At the DFT (r2SCAN) level, rhombohedral HfBa₄O₆ (#167) shows an isochoric heat capacity (50 K) of 73 J/(mol K), an isochoric heat capacity (100 K) of 141 J/(mol K), an isochoric heat capacity (200 K) of 213 J/(mol K), an isochoric heat capacity (298 K) of 242 J/(mol K), an isochoric heat capacity (600 K) of 265 J/(mol K) and an isochoric heat capacity (1000 K) of 271 J/(mol K). At the PBEsol+DMFT at 600 K with a fixed double counting level, hexagonal NiZr₂P₂ (#194) shows a magnetic ions' share of the states at the poorer edge of the gap by DMFT, taken as 0 if there is no gap or a wide band sets it of 0.00 % and an electronic heat capacity coefficient by DMFT of 1.615 mJ/(mol K²). At the r2SCAN, harmonic level, antiperovskite InTi₃C shows a ratio of the lowest phonon gap's upper edge to its lower (1 if there is no gap) by r2SCAN of 1.54, a zero-point energy by r2SCAN of 52.1 meV per atom and a vibrational entropy at 298 K by r2SCAN of 121.5 J/(mol K). According to PBEsol+DMFT, trigonal VMoTe₄ (#164) ((0001) plane strained biaxially by -2%) has an electronic heat capacity coefficient γ of 19.224 mJ/(mol K²). At the DFT (r2SCAN) level, orthorhombic Ni₂Y₃Ge₂ (#71) shows an energy above hull of 43 meV/atom, a cohesive energy of 4.96 eV/atom, a states at Fermi level of 0.68 per eV per atom, an unenhanced Sommerfeld coefficient of 11.13 mJ/(mol K²) and a density of 6.11 g/cm³. According to DFT (r2SCAN), cubic CuIrMgSc (#216) has an energy above hull of 94 meV/atom, a cohesive energy of 4.71 eV/atom, a states at Fermi level of 0.52 per eV per atom, an unenhanced Sommerfeld coefficient of 4.88 mJ/(mol K²), a density of 8.52 g/cm³ and a formation energy with spin-orbit coupling of -0.509 eV/atom. According to DFT (r2SCAN), hexagonal Sn₂NiNb₆ (#189) has an energy above hull of 108 meV/atom, a cohesive energy of 5.66 eV/atom, a states at Fermi level of 0.59 per eV per atom, an unenhanced Sommerfeld coefficient of 12.60 mJ/(mol K²), a density of 8.59 g/cm³ and a formation energy with spin-orbit coupling of -0.130 eV/atom. At the r2SCAN+U level, tetragonal Sn₂MnO₆ (#136) shows a vibrational entropy (50 K) of 5.4 J/(mol K), a vibrational entropy (100 K) of 28.8 J/(mol K), a vibrational entropy (200 K) of 89.1 J/(mol K), a vibrational entropy (298 K) of 146.7 J/(mol K), a vibrational entropy (600 K) of 277.2 J/(mol K) and a vibrational entropy (1000 K) of 386.1 J/(mol K). According to r2SCAN+rVV10, monoclinic SnGaBa₂N (#11) has an energy above hull of 0.0 meV/atom, a cohesive energy of 3.95 eV/atom, a states at Fermi level of 0.07 per eV per atom, an unenhanced Sommerfeld coefficient of 0.80 mJ/(mol K²), a density of 5.46 g/cm³ and a formation energy with spin-orbit coupling of -0.805 eV/atom. According to DFT (r2SCAN), orthorhombic AlMg₆Ca (#38) has an energy above hull of 106 meV/atom, a cohesive energy of 1.98 eV/atom, a states at Fermi level of 0.44 per eV per atom, an unenhanced Sommerfeld coefficient of 8.24 mJ/(mol K²) and a density of 1.87 g/cm³. At the DFT (r2SCAN) level, orthorhombic K₂AlSO₄F₃ (#60) shows a vibrational entropy (50 K) of 23 J/(mol K), a vibrational entropy (100 K) of 73 J/(mol K), a vibrational entropy (200 K) of 164 J/(mol K), a vibrational entropy (298 K) of 236 J/(mol K), a vibrational entropy (600 K) of 394 J/(mol K) and a vibrational entropy (1000 K) of 525 J/(mol K). At the PBEsol+DMFT level, NiAgCu6 (Pmm2) shows an electronic heat capacity coefficient γ of 9.928 mJ/(mol K²). At the DFT (r2SCAN) level, tetragonal Cr₂HoSi₂ (#139) shows a vibrational entropy (50 K) of 9.0 J/(mol K), a vibrational entropy (100 K) of 36.5 J/(mol K), a vibrational entropy (200 K) of 91.5 J/(mol K), a vibrational entropy (298 K) of 133.5 J/(mol K), a vibrational entropy (600 K) of 215.0 J/(mol K) and a vibrational entropy (1000 K) of 277.5 J/(mol K). According to DFT (r2SCAN), triclinic PtGe₂ (#2) has an energy above hull of 116 meV/atom, a cohesive energy of 4.70 eV/atom, a states at Fermi level of 0.27 per eV per atom, an unenhanced Sommerfeld coefficient of 1.89 mJ/(mol K²), a density of 10.51 g/cm³ and a formation energy with spin-orbit coupling of -0.212 eV/atom. At the DFT (r2SCAN) level, monoclinic Ti₂ScS₄ (#12) shows an energy above hull of 49 meV/atom, a cohesive energy of 5.41 eV/atom, a states at Fermi level of 0.42 per eV per atom, an unenhanced Sommerfeld coefficient of 7.00 mJ/(mol K²) and a density of 3.47 g/cm³. At the DFT (r2SCAN) level, NaNiUSe3 (Cmcm) shows an energy above hull of 27 meV/atom, a cohesive energy of 4.34 eV/atom, a states at Fermi level of 0.36 per eV per atom, an unenhanced Sommerfeld coefficient of 5.10 mJ/(mol K²), a density of 6.49 g/cm³ and a formation energy with spin-orbit coupling of -1.213 eV/atom. According to DFT (r2SCAN), trigonal ordered Ge₀.₅Si₀.₅O₂ (#152) has a vibrational entropy (50 K) of 3.6 J/(mol K), a vibrational entropy (100 K) of 12.3 J/(mol K), a vibrational entropy (200 K) of 31.5 J/(mol K), a vibrational entropy (298 K) of 48.6 J/(mol K), a vibrational entropy (600 K) of 88.2 J/(mol K) and a vibrational entropy (1000 K) of 123.0 J/(mol K). According to DFT (r2SCAN), orthorhombic PdRh₄B₂ (#46) has an energy above hull of 99 meV/atom, a cohesive energy of 5.65 eV/atom, a states at Fermi level of 0.92 per eV per atom, an unenhanced Sommerfeld coefficient of 15.12 mJ/(mol K²) and a density of 10.53 g/cm³. According to PBEsol+DMFT, orthorhombic RhSr₂CdO₅ (#71) ((001) plane strained biaxially by -1.5%) has an electronic heat capacity coefficient γ of 5.256 mJ/(mol K²). According to DFT-PBEsol, orthorhombic ordered Zr₀.₅Ti₀.₅SiO₄ (#71) has a lowest optical phonon at the zone centre (negative if imaginary) of 36.71 cm⁻¹, a mean linear thermal expansion coefficient at 300 K of 4.804 10⁻⁶/K, a mean Grüneisen parameter at 300 K of 1.207, a heat capacity at constant pressure at 300 K of 103.80 J/(mol K) and an entropy at 298.15 K of 82.68 J/(mol K). According to PBEsol+DMFT, orthorhombic Ti₄C₃Si (#25) has an electronic heat capacity coefficient γ of 8.296 mJ/(mol K²). At the DFT-PBEsol level, TiRuPtAl (P4mm) shows an entropy at 298.15 K of 124.84 J/(mol K). According to DFT (r2SCAN), tetragonal IrLaCa₂Sr (#123) has an energy above hull of 28 meV/atom, a cohesive energy of 3.73 eV/atom, a states at Fermi level of 0.71 per eV per atom, an unenhanced Sommerfeld coefficient of 8.35 mJ/(mol K²), a density of 4.48 g/cm³ and a formation energy with spin-orbit coupling of -0.302 eV/atom. At the DFT (r2SCAN) level, cubic ordered Hf₀.₅Ti₀.₅Rh (#225) shows an energy above hull of 88 meV/atom, a cohesive energy of 6.29 eV/atom, a states at Fermi level of 1.14 per eV per atom, an unenhanced Sommerfeld coefficient of 5.36 mJ/(mol K²), a density of 11.19 g/cm³ and a formation energy with spin-orbit coupling of -0.808 eV/atom.